When Ga2BeO4 (R-3) is calculated with HSE06 hybrid DFT, the calculated minimum vertical gap between the valence and conduction bands is 5.00 eV and the calculated SOC-corrected band gap is 5.00 eV.